First-principles data

* Ba2Pd8P (Amm2): r²SCAN lightness (L*) 78, color coordinate a* -1, CIELAB b* 2, CIELAB chroma 2
* PbPd2O4 (I41/a): r²SCAN lightness (L*) 72, color coordinate a* -7, CIELAB b* 17, CIELAB chroma 18
* Pd3Ge (Pm-3m): r²SCAN lightness (L*) 86, color coordinate a* -1, CIELAB b* 2, CIELAB chroma 2
* Sr3Zn8Ga3 (C2/m): r²SCAN lightness (L*) 86, color coordinate a* 0.00, CIELAB b* 1, CIELAB chroma 1
* Sr5In2Al3Sn (P-6m2): r²SCAN lightness (L*) 78, color coordinate a* -1, CIELAB b* 2, CIELAB chroma 2
* SrCu2 (C2/m): r²SCAN lightness (L*) 80, color coordinate a* 2, CIELAB b* 7, CIELAB chroma 7
* Mg6ZnIn2 (P42/mnm): r²SCAN lightness (L*) 94, color coordinate a* 0.00, CIELAB b* 0.00, CIELAB chroma 0.00
* Y2CuGe4 (Amm2): r²SCAN lightness (L*) 79, color coordinate a* -1, CIELAB b* 4, CIELAB chroma 4
* V3Cr2Fe (P4/mmm): r²SCAN lightness (L*) 78, color coordinate a* 1, CIELAB b* -4, CIELAB chroma 4
* Hg4ZnTe5 (R3m): r2SCAN+rVV10 lightness (L*) 68, color coordinate a* 0.00, CIELAB b* 7, CIELAB chroma 7
* Ba2Pd4SbAs3 (P-4m2): r²SCAN lightness (L*) 71, color coordinate a* 11, CIELAB b* 26, CIELAB chroma 28
* BaZn2GaSi (I4mm): r²SCAN lightness (L*) 75, color coordinate a* 1, CIELAB b* -5, CIELAB chroma 5
* Na2MgIrO4 (P2/m): r²SCAN lightness (L*) 47, color coordinate a* -7, CIELAB b* 5, CIELAB chroma 8
* NiPd3Zn4 (I4/mmm): r²SCAN lightness (L*) 80, color coordinate a* -1, CIELAB b* 6, CIELAB chroma 6
* YScPd6 (P4/mmm): r²SCAN lightness (L*) 79, color coordinate a* -1, CIELAB b* -9, CIELAB chroma 9
* Y5ON4 (Immm): r²SCAN lightness (L*) 36, color coordinate a* -6, CIELAB b* -24, CIELAB chroma 25
* Sc6Ir2In (Immm): r²SCAN lightness (L*) 76, color coordinate a* 1, CIELAB b* 4, CIELAB chroma 4
* Sc4AuSbO (Cmcm): r²SCAN lightness (L*) 71, color coordinate a* 5, CIELAB b* 10, CIELAB chroma 11
* SrPd2As2 (P4/mmm): r²SCAN lightness (L*) 72, color coordinate a* -2, CIELAB b* 7, CIELAB chroma 7
* Ir5ZnGa4 (P4/mmm): r²SCAN lightness (L*) 74, color coordinate a* 2, CIELAB b* 2, CIELAB chroma 2
* Ba2Ga5Al3 (P-4m2): r²SCAN lightness (L*) 82, color coordinate a* -1, CIELAB b* -3, CIELAB chroma 3
* Ca2YPt3 (Cmmm): r²SCAN lightness (L*) 85, color coordinate a* 1, CIELAB b* 13, CIELAB chroma 13
* Sc6FeAs2 (P-62m): r²SCAN lightness (L*) 72, color coordinate a* 0.00, CIELAB b* 9, CIELAB chroma 9
* YIn (Pnma): r²SCAN lightness (L*) 79, color coordinate a* -1, CIELAB b* 4, CIELAB chroma 4